Computed values

Compound	Symmetry	Functional	Remark	Result
rhombohedral CsRb3Gd4Te8	R-3m, no. 166	MACE-MPA-0 (machine-learned potential)	-	stiffness matrix element C44 14.64 GPa; ν (Hill average) 0.259; longitudinal wave velocity of the polycrystalline aggregate 2.851 km/s; shear sound speed (polycrystalline) 1.626 km/s; θ_D^el 157.7 K
Fm-3m TiN(100) on C2/m Ga2O3(100)	-	r2SCAN+rVV10	-	minimum interfacial distance 2.09 Å; interfacial dipole -1.06 eV
CsHSi2O5	Pnma	HSE06	-	calculated direct band gap 6.61 eV; calculated band gap with SOC 6.60 eV
trigonal LaYO3	P-3m1, no. 164	r²SCAN	-	a 3.798 Å; cell parameter along the c axis 11.98 Å; crystal density 6.119 g/cc; mean nearest-neighbour distance 2.350 Å; shortest La–X distance (X in the first shell) 2.308 Å; longest La bond length in the first coordination shell 2.684 Å
hexagonal CaRu6As4	P-6m2, no. 187	r²SCAN	-	rigidity modulus 95.5 GPa; elastic modulus 248 GPa; Poisson's ratio (μ) 0.30; crystal density 9.31 g/cc; inverse volume compressibility 205 GPa; universal anisotropy index A^U 0.09
P63/mmc Mo2GaC (0001)/P42/nmc ZrO2 (001) interface	-	r2SCAN+rVV10	-	minimum interfacial distance 2.01 Å; interfacial dipole 0.256 eV
tetragonal Zn2GeSiAs4	I-42m, no. 121	r²SCAN	without LO-TO splitting	highest-frequency Γ mode without LO–TO splitting 401 cm-1
tetragonal CrSnO4	I-4m2, no. 119	r2SCAN+U	-	total magnetic moment per atom 0.33 μ_B/atom